DFT results

B2 RhIn / optB88-vdW / conventional cell volume (2 atoms) 34.45 Å³
Al3UMo4O20 in P-1, No. 2 / r2SCAN+U / conventional cell volume 841.1 Å³ / number of atoms in the cell 56 / volume per atom 15.02 Å³
RbInBr6 in P1 / DFT (LDA) / conventional cell volume 279.0 Å³ / number of formula units Z 1 / volume per atom 34.88 Å³
MgZrPd2 in P63/mmc, No. 194 / PET-MAD-S 1.6 (machine-learned potential) / conventional cell volume (Z = 2) 142.2 Å³